Computed values

When Ge(Sn) in SnGe₂O₆ (No. 15) is calculated with the study of a defect in DD-RSH-CAM (with r²SCAN's lattice and size correction), the donor level below the CBM (DD-RSH-CAM) is 4.31 eV and the deepest defect level from the nearest band edge (DD-RSH-CAM) is 2.34 eV.
When As on Se's site in antifluorite K2Se (Fm-3m) is calculated with the study of a defect in DD-RSH-CAM (with r²SCAN's lattice and size correction), the donor level below the CBM (DD-RSH-CAM) is 2.75 eV, the acceptor charge transition level (CTL) of the defect above E_V in DD-RSH-CAM is 3.24 eV and the deepest defect level from the nearest band edge (DD-RSH-CAM) is 1.68 eV.
We ran the study of a defect in DD-RSH-CAM (with r²SCAN's lattice and size correction) on v(O) in Sr₄As₂O (No. 139) and found that its donor level below the CBM (DD-RSH-CAM) is 0.33 eV and its distance of the deepest V_O defect level from a band edge, calculated with DD-RSH-CAM is 0.44 eV.
When Niᵢ in CaGeO₃ perovskite (No. 62) is calculated with the study of a defect in DD-RSH-CAM (with r²SCAN's lattice and size correction), the donor level below the CBM (DD-RSH-CAM) is 0.20 eV and the deepest defect level from the nearest band edge (DD-RSH-CAM) is 1.28 eV.